Computed values

With r2SCAN meta-GGA, we obtain for BaTeF$_6$ [P2$_1$/c] a conduction-band density-of-states effective mass of 5.9 m₀, an effective density of states at the conduction band edge at room temperature of 3.6e+20 cm⁻³, an energy separation to the next conduction band of 0.00 eV, a hole eff. mass of 3.4 m₀, a hole DOS mass m$_{dh}$ of 3.7 m₀ and a hole effective density of states (Nv) at room temperature of 1.8e+20 cm⁻³.

With r²SCAN+D3(BJ), we obtain for Sb$_2$S$_2$Se [R$\bar{3}$m] (-2.25% (0001) biaxial strain) a lowest q = 0 optical phonon frequency ν$_{opt}$ (minus sign if imaginary) of 56.61 cm-1.